First-principles data

formula  space group  case  theory  remark  result
HgCdTe2  I-42d  -  HSE06+SOC  -  S_undoped(300 K) with DOS scattering -775 μV/K; S_undoped(600 K) with DOS scattering -375 μV/K; S_undoped(900 K) with DOS scattering -245 μV/K
RaMgPH  P3m1  +1% biaxial strain in the (0001) plane  HSEsol  -  lowest Γ-point phonon frequency excluding acoustic modes (imaginary reported as negative) 125.8 1/cm
CaIn2As2  P63/mmc  -  r²SCAN+rVV10  -  valence-band separation Ev1 − Ev2 0.85 eV
TaMoO4 (tantalum molybdenum oxide)  P-421m  -  r²SCAN+U  -  density 7.86 g cm⁻³
Zr-Nb-Ni compound Zr4Nb4Ni  I4/mmm  -  r²SCAN  -  E_form -0.03 eV/atom
Pb3HgSnS5  R3m  -  PET-OMat-S (machine-learned potential)  -  lowest Γ-point phonon frequency excluding acoustic modes (imaginary reported as negative) 19.86 1/cm
Cs2PuO5 (cesium plutonium oxide)  P4/mmm  -  r²SCAN+rVV10  -  energy above the convex hull 96 meV/atom; cohesive energy of the solid 4.56 eV/atom; density 5.26 g cm⁻³; E_form (SOC) -2.204 eV/atom
Zr-Ru-Al compound Zr2Ru3Al  P4/mmm  -  r²SCAN  -  mean Zr Bader volume 12.6 Å^3; mean Ru Bader volume 21.3 Å^3; mean Al Bader volume 7.0 Å^3
sodium aluminum hydroxycarbonate (NaAl(CO3)(OH)2)  Imma  -  r²SCAN  -  K0 61 GPa
Ho2CuGe4O12  P-1  -  r²SCAN shifted to the HSE06 gap  -  real part of the refractive index at 589 nm with the electric field 33° off the b axis 1.71; principal index of refraction at λ = 589 nm with vibration direction 23° from c 1.77; principal refractive index at 589 nm (50° from a) 1.78
PrSm2TaO7  Cmcm  -  PBE0  -  atomic volume 14.1 Å³ per atom
PRuS  P21/c  -  GW (G0W0 from r²SCAN)  -  calculated minimum direct energy gap 1.44 eV; Z_VBM 0.76; QP renormalization factor Z_CBM 0.75; calculated band gap including spin-orbit coupling 1.03 eV; calculated minimum direct band gap with spin-orbit coupling 1.43 eV
RbPaS3 (rubidium protactinium sulfide)  Pm-3m  fluorine on the sulfur site (FS)  r²SCAN+rVV10 with HSE06 band edges  -  free-to-bound emission linewidth at 300 K (hole capture in charge state 0) 0.33 eV
Cs3Pr2PmSe6 (cesium praseodymium promethium selenide)  C2/m  -  r²SCAN+rVV10  -  electron effective mass along a 0.45 m0; b-axis electron effective mass 0.45 m0; electron effective mass perpendicular to the ab plane 0.62 m0
C15H24N2O4  P1  -  r²SCAN+rVV10  -  n-type DOS effective mass 2.4 m0; conduction-band effective DOS at 300 K 9.2e+19 cm^-3; gap to the next-higher conduction band 0.81 eV; effective hole mass 7.0 m0; hole density-of-states effective mass 5.5 m0; effective DOS Nv (T = 300 K) 3.3e+20 cm^-3
Fm-3m TaC(100) on Pm-3m Ca3BiN(100)  -  -  r²SCAN+rVV10  this method failed a lab check: work of separation  interface separation energy 1.29 J m⁻²
CuRhSnS4 (copper rhodium tin sulfide)  P4122  (001) slab  r²SCAN  -  surface energy 0.70 J m⁻²
Zr0.5Y0.5Si  Cmcm  random-alloy phase  r²SCAN  -  E_form -0.89 eV/atom
C20H30N2O6P2  P-1  -  r²SCAN+rVV10 shifted to the HSE06 gap  -  energy at which direct absorption first reaches 1 per micrometre 4.49 eV; calculated onset energy in excess of the band gap Eg 0.08 eV; energy at which direct absorption first reaches 10 per micrometre 4.54 eV; direct contribution to the absorption coefficient at 589 nm 0.00 per μm; limiting efficiency of a 0.5-micrometre-thick solar cell based on the direct absorption spectrum 0.0 %
AuSbSe3  C2/m  -  r²SCAN+rVV10  -  valence-band separation Ev1 − Ev2 0.32 eV
Sc3WO (scandium tungsten oxide)  Pm-3m  -  PBEsol  -  K0 134 GPa
F11Mn6O  Amm2  -  HSE06  -  calculated bandgap 0.00 eV
Cr8O21 (chromium oxide)  P-1  -  r²SCAN+U shifted to the HSE06 gap  -  calculated onset energy in excess of the band gap Eg 0.09 eV; energy at which direct absorption first reaches 10 per micrometre 3.28 eV; direct contribution to the absorption coefficient at 589 nm 0.00 per μm; limiting efficiency of a 0.5-micrometre-thick solar cell based on the direct absorption spectrum 7.9 %
As2GeO7  P-1  n-type conduction  HSE06+SOC  -  S (600 K, doping 1e+18 cm⁻³) -477 μV/K; S (600 K, doping 1e+19 cm⁻³) -282 μV/K; S (600 K, doping 1e+20 cm⁻³) -113 μV/K